Simulation summary

BaSrAg2Zn2 (P-3m1) was studied in r2SCAN, where its CIELAB lightness L* equals 85, its CIE 1976 a* coordinate equals -1, its b* (CIELAB color) equals -1 and its CIELAB chroma C* equals 1.
Within HSE06 + SOC, holes in monoclinic ordered RuSb0.5As1.5 (Pm) is found to have a 300 K Seebeck coefficient when doped to 1e+18 carriers per cubic centimeter of 451 μV K⁻¹, a 300 K Seebeck coefficient when doped to 1e+19 carriers per cubic centimeter of 263 μV K⁻¹, a 300 K Seebeck coefficient when doped to 1e+20 carriers per cubic centimeter of 114 μV K⁻¹ and a 300 K Seebeck coefficient when doped to 1e+21 carriers per cubic centimeter of 56 μV K⁻¹.
orthorhombic Cu4BaSi2 (Cmmm) was studied in r2SCAN, where its optical reflectivity R at 450 nm equals 47 %, its optical reflectivity R at 550 nm equals 50 %, its optical reflectivity R at 633 nm equals 48 % and its optical reflectivity R at 650 nm equals 48 %.
Within r²SCAN+rVV10, monoclinic PtSeO3 (C2/m) is found to have a heat of formation of -0.61 eV atom⁻¹.
rhombohedral Hf5P2Te4 (R-3m) was studied in r²SCAN+rVV10, where its mean atoms-in-molecules (AIM) charge on Hf equals 1.62 e, its mean atoms-in-molecules (AIM) charge on P equals -1.95 e and its mean atoms-in-molecules (AIM) charge on Te equals -1.05 e.
La2Ni2In (P4/mbm) was studied in r2SCAN, where its elastic stiffness constant C11 equals 90.2 GPa, its elastic stiffness constant C12 equals 53.7 GPa, its elastic stiffness constant C13 equals 55.7 GPa, its elastic stiffness constant C33 equals 91.2 GPa, its elastic stiffness constant C44 equals 36.4 GPa and its elastic stiffness constant C66 equals 35.1 GPa.
Substitutional W on the Ga site in rhombohedral perovskite GaLaO3 (1 out of 8) was studied in PBEsol, where its computed widest DOS gap near the Fermi level E_F equals 2.761 eV and its computed occupied-unoccupied gap equals 0.612 eV. Experimentally, undoped GaLaO3 (orthorhombic perovskite, Pnma) has a band gap of 4.4 eV.
The (01-12) face of rhombohedral Sn2ZnCa4 (R-3m) (top layer a half layer of Zn, then 2 Ca) was studied in r2SCAN, where its outward shift δz of outer Zn atoms with respect to mid-slab equals -0.19 Å.